DFT-r2SCAN predicts that GaAs3O9 (Cc) (remark: without LO-TO splitting) has a highest Γ-point phonon frequency of 1017 1/cm.

rVV10 gives trigonal TaPt2S3Se3 (P3m1) (-2.4% [1-100] uniaxial strain, lateral dimensions fixed) (remark: without LO-TO splitting) a highest Γ-point phonon frequency of 320 1/cm.